First-principles data

BaAl2Se4 in Cccm, at 600 K
functional: r²SCAN+rVV10
lattice thermal conductivity (kL): 1.3 W m-1 K-1
kL (no isotope scattering): 1.3 W m-1 K-1
lattice thermal conductivity at a grain size of 100 nm: 1.1 W m-1 K-1
lattice thermal diffusivity αL: 0.94 mm²/s
heat capacity at constant volume (Cv): 1.42 MJ/(m³ K)
heat-capacity-weighted anharmonic phonon linewidth as a percentage of frequency: 3.2

BaGaGeH in P3m1, at 600 K
functional: r²SCAN
lattice thermal conductivity (kL): 3.4 W m-1 K-1
kL (no isotope scattering): 3.4 W m-1 K-1
lattice thermal conductivity at a grain size of 100 nm: 2.8 W m-1 K-1
lattice thermal diffusivity αL: 1.9 mm²/s
heat capacity at constant volume (Cv): 1.75 MJ/(m³ K)

MgCd4O5 in I-4, at 300 K
functional: r²SCAN
lattice thermal conductivity (kL): 7.7 W m-1 K-1
kL (no isotope scattering): 7.8 W m-1 K-1
lattice thermal conductivity at a grain size of 100 nm: 4.1 W m-1 K-1
lattice thermal diffusivity αL: 3.4 mm²/s
heat capacity at constant volume (Cv): 2.24 MJ/(m³ K)
heat-capacity-weighted anharmonic phonon linewidth as a percentage of frequency: 1.3

PdSiSe3 in C2/m, at 300 K
functional: r²SCAN+rVV10
lattice thermal conductivity along the a axis: 1.1 W m-1 K-1
phonon thermal conductivity along b: 24 W m-1 K-1
phonon thermal conductivity parallel to c: 1.3 W m-1 K-1

Ba2SrB2S6 in C2/m, at 300 K
functional: r²SCAN+rVV10
lattice thermal conductivity along the a axis: 1.4 W m-1 K-1
phonon thermal conductivity along b: 0.86 W m-1 K-1
phonon thermal conductivity parallel to c: 1.0 W m-1 K-1

orthorhombic BiCrO3, at 300 K
functional: r²SCAN+U
lattice thermal conductivity (kL): 1.8 W m-1 K-1
kL (no isotope scattering): 1.8 W m-1 K-1
lattice thermal conductivity at a grain size of 100 nm: 1.7 W m-1 K-1
lattice thermal diffusivity αL: 0.63 mm²/s
heat capacity at constant volume (Cv): 2.87 MJ/(m³ K)
heat-capacity-weighted anharmonic phonon linewidth as a percentage of frequency: 5.8

Sr7Sn(BO3)6 in R-3, at 300 K
functional: r²SCAN
lattice thermal conductivity along the a axis: 1.1 W m-1 K-1
phonon thermal conductivity along b: 1.1 W m-1 K-1
phonon thermal conductivity parallel to c: 1.3 W m-1 K-1

AgMgP2O7 in C2, at 300 K
functional: r²SCAN
lattice thermal conductivity along the a axis: 2.6 W m-1 K-1
phonon thermal conductivity along b: 2.9 W m-1 K-1
phonon thermal conductivity parallel to c: 3.5 W m-1 K-1

Sc4SeS5 in C2/m, at 600 K
functional: r²SCAN
lattice thermal conductivity (kL): 2.6 W m-1 K-1
kL (no isotope scattering): 2.6 W m-1 K-1
lattice thermal conductivity at a grain size of 100 nm: 2.1 W m-1 K-1
lattice thermal diffusivity αL: 1.4 mm²/s
heat capacity at constant volume (Cv): 1.82 MJ/(m³ K)
heat-capacity-weighted anharmonic phonon linewidth as a percentage of frequency: 3.3

Mg4GeSi in P4/mmm, at 300 K
functional: r²SCAN
lattice thermal conductivity (kL): 7.8 W m-1 K-1
kL (no isotope scattering): 8.3 W m-1 K-1
lattice thermal conductivity at a grain size of 100 nm: 5.4 W m-1 K-1
lattice thermal diffusivity αL: 4.4 mm²/s
heat capacity at constant volume (Cv): 1.77 MJ/(m³ K)
heat-capacity-weighted anharmonic phonon linewidth as a percentage of frequency: 1.2

Mg2P2Se6 in R-3, at 300 K
functional: r²SCAN+rVV10
lattice thermal conductivity (kL): 4.8 W m-1 K-1
kL (no isotope scattering): 4.9 W m-1 K-1
lattice thermal conductivity at a grain size of 100 nm: 3.0 W m-1 K-1
lattice thermal diffusivity αL: 3.1 mm²/s
heat capacity at constant volume (Cv): 1.57 MJ/(m³ K)
heat-capacity-weighted anharmonic phonon linewidth as a percentage of frequency: 1.6

Pt2SeS3 in C2/m, at 300 K
functional: r²SCAN+rVV10
lattice thermal conductivity (kL): 65 W m-1 K-1
kL (no isotope scattering): 68 W m-1 K-1
lattice thermal conductivity at a grain size of 100 nm: 21 W m-1 K-1
lattice thermal diffusivity αL: 36 mm²/s
heat capacity at constant volume (Cv): 1.79 MJ/(m³ K)
heat-capacity-weighted anharmonic phonon linewidth as a percentage of frequency: 0.26

CrSbO4 in Cmmm, at 600 K
functional: r²SCAN+U
lattice thermal conductivity (kL): 22 W m-1 K-1
kL (no isotope scattering): 22 W m-1 K-1
lattice thermal conductivity at a grain size of 100 nm: 14 W m-1 K-1
lattice thermal diffusivity αL: 6.3 mm²/s
heat capacity at constant volume (Cv): 3.47 MJ/(m³ K)
heat-capacity-weighted anharmonic phonon linewidth as a percentage of frequency: 1.4

YMnInSe3 in P21/m, at 300 K
functional: r²SCAN+rVV10
lattice thermal conductivity along the a axis: 0.42 W m-1 K-1
phonon thermal conductivity along b: 1.0 W m-1 K-1
phonon thermal conductivity parallel to c: 0.49 W m-1 K-1

CuInGeSe4 in I-4, at 600 K
functional: r²SCAN+rVV10
lattice thermal conductivity along the a axis: 1.8 W m-1 K-1
phonon thermal conductivity along b: 1.8 W m-1 K-1
phonon thermal conductivity parallel to c: 2.8 W m-1 K-1

CoAs2 in P21/c, at 600 K
functional: r²SCAN
lattice thermal conductivity (kL): 13 W m-1 K-1
kL (no isotope scattering): 13 W m-1 K-1
lattice thermal conductivity at a grain size of 100 nm: 8.9 W m-1 K-1
lattice thermal diffusivity αL: 4.9 mm²/s
heat capacity at constant volume (Cv): 2.63 MJ/(m³ K)
heat-capacity-weighted anharmonic phonon linewidth as a percentage of frequency: 0.68

RbSmTe2 in R-3m, at 300 K
functional: r²SCAN+rVV10
lattice thermal conductivity along the a axis: 2.9 W m-1 K-1
phonon thermal conductivity along b: 2.9 W m-1 K-1
phonon thermal conductivity parallel to c: 2.0 W m-1 K-1

CaScAlSiO6 in P21/c, at 600 K
functional: r²SCAN
lattice thermal conductivity (kL): 3.2 W m-1 K-1
kL (no isotope scattering): 3.2 W m-1 K-1
lattice thermal conductivity at a grain size of 100 nm: 2.9 W m-1 K-1
lattice thermal diffusivity αL: 1.0 mm²/s
heat capacity at constant volume (Cv): 3.15 MJ/(m³ K)
heat-capacity-weighted anharmonic phonon linewidth as a percentage of frequency: 3.3

Au3ScO6 in P-1, at 600 K
functional: r²SCAN
lattice thermal conductivity (kL): 4.6 W m-1 K-1
kL (no isotope scattering): 4.6 W m-1 K-1
lattice thermal conductivity at a grain size of 100 nm: 3.7 W m-1 K-1
lattice thermal diffusivity αL: 1.6 mm²/s
heat capacity at constant volume (Cv): 2.83 MJ/(m³ K)
heat-capacity-weighted anharmonic phonon linewidth as a percentage of frequency: 3.5

orthoferrite SmFeO3 in Pnma, at 600 K
functional: r²SCAN+U
lattice thermal conductivity along the a axis: 2.9 W m-1 K-1
phonon thermal conductivity along b: 3.4 W m-1 K-1
phonon thermal conductivity parallel to c: 3.3 W m-1 K-1

Ca2ScAlS5 in Cmc21, at 300 K
functional: r²SCAN
lattice thermal conductivity (kL): 2.1 W m-1 K-1
kL (no isotope scattering): 2.1 W m-1 K-1
lattice thermal conductivity at a grain size of 100 nm: 1.8 W m-1 K-1
lattice thermal diffusivity αL: 1.2 mm²/s
heat capacity at constant volume (Cv): 1.76 MJ/(m³ K)
heat-capacity-weighted anharmonic phonon linewidth as a percentage of frequency: 2.2

BaMg2Sb2 in I4/mmm, at 300 K
functional: r²SCAN+rVV10
lattice thermal conductivity along the a axis: 2.8 W m-1 K-1
phonon thermal conductivity along b: 2.8 W m-1 K-1
phonon thermal conductivity parallel to c: 1.3 W m-1 K-1

SrCa2Se3 in P-3m1, at 600 K
functional: r²SCAN+rVV10
lattice thermal conductivity (kL): 4.3 W m-1 K-1
kL (no isotope scattering): 4.4 W m-1 K-1
lattice thermal conductivity at a grain size of 100 nm: 3.4 W m-1 K-1
lattice thermal diffusivity αL: 2.9 mm²/s
heat capacity at constant volume (Cv): 1.50 MJ/(m³ K)
heat-capacity-weighted anharmonic phonon linewidth as a percentage of frequency: 2.1

Ba2Zr3O8 in C2/m, at 300 K
functional: r²SCAN
lattice thermal conductivity along the a axis: 3.8 W m-1 K-1
phonon thermal conductivity along b: 4.5 W m-1 K-1
phonon thermal conductivity parallel to c: 5.6 W m-1 K-1

Cs2Sb3O(PO4)3 in P-1, at 300 K
functional: r²SCAN
lattice thermal conductivity along the a axis: 0.53 W m-1 K-1
phonon thermal conductivity along b: 0.68 W m-1 K-1
phonon thermal conductivity parallel to c: 0.49 W m-1 K-1

double perovskite Sr2NdBiO6, at 300 K
functional: r²SCAN
lattice thermal conductivity (kL): 2.5 W m-1 K-1
kL (no isotope scattering): 2.5 W m-1 K-1
lattice thermal conductivity at a grain size of 100 nm: 1.9 W m-1 K-1
lattice thermal diffusivity αL: 1.1 mm²/s
heat capacity at constant volume (Cv): 2.24 MJ/(m³ K)
heat-capacity-weighted anharmonic phonon linewidth as a percentage of frequency: 3.7

Ca5MgS6 in C2/m, at 600 K
functional: r²SCAN
lattice thermal conductivity along the a axis: 4.1 W m-1 K-1
phonon thermal conductivity along b: 3.9 W m-1 K-1
phonon thermal conductivity parallel to c: 4.0 W m-1 K-1

TlTbP2Se6 in P21, at 300 K
functional: r²SCAN+rVV10
lattice thermal conductivity (kL): 0.69 W m-1 K-1
kL (no isotope scattering): 0.70 W m-1 K-1
lattice thermal conductivity at a grain size of 100 nm: 0.50 W m-1 K-1
lattice thermal diffusivity αL: 0.47 mm²/s
heat capacity at constant volume (Cv): 1.47 MJ/(m³ K)
heat-capacity-weighted anharmonic phonon linewidth as a percentage of frequency: 2.2

CsTmSiS4 in P212121, at 300 K
functional: r²SCAN+rVV10
lattice thermal conductivity (kL): 1.0 W m-1 K-1
kL (no isotope scattering): 1.0 W m-1 K-1
lattice thermal conductivity at a grain size of 100 nm: 0.84 W m-1 K-1
lattice thermal diffusivity αL: 0.71 mm²/s
heat capacity at constant volume (Cv): 1.41 MJ/(m³ K)
heat-capacity-weighted anharmonic phonon linewidth as a percentage of frequency: 2.4

tetragonal CsAuBr3 perovskite, at 300 K
functional: r²SCAN+rVV10
lattice thermal conductivity along the a axis: 0.39 W m-1 K-1
phonon thermal conductivity along b: 0.39 W m-1 K-1
phonon thermal conductivity parallel to c: 0.32 W m-1 K-1

Nd3Si2S8I in C2/c, at 300 K
functional: r²SCAN
lattice thermal conductivity (kL): 0.98 W m-1 K-1
kL (no isotope scattering): 0.99 W m-1 K-1
lattice thermal conductivity at a grain size of 100 nm: 0.79 W m-1 K-1
lattice thermal diffusivity αL: 0.64 mm²/s
heat capacity at constant volume (Cv): 1.52 MJ/(m³ K)
heat-capacity-weighted anharmonic phonon linewidth as a percentage of frequency: 2.6

h-MnScO3, at 300 K
functional: r²SCAN+U
lattice thermal conductivity along the a axis: 7.4 W m-1 K-1
phonon thermal conductivity along b: 7.4 W m-1 K-1
phonon thermal conductivity parallel to c: 12 W m-1 K-1